Calculated properties

## AgGe3S8F48 (space group C2/m)
r²SCAN+rVV10 results
atomic volume: 14 Å3/atom